Simulation summary

Tutton salt Rb2Ni(SeO4)2·6H2O was studied in r²SCAN+U, where its magnetisation equals 0.066 T.
Within r²SCAN+rVV10, Cs3CuCl5 in Ibam, orthorhombic is found to have a magnetisation of 0.039 T.
Ni3O4 in C2/m, monoclinic was studied in r²SCAN+U, where its magnetisation equals 0.34 T and its spin polarisation at Fermi level equals 100 %.
Within r2SCAN meta-GGA, Y3PtSi3 in Imm2, orthorhombic is found to have a magnetisation of 0.020 T and a spin polarisation at Fermi level of 8 %.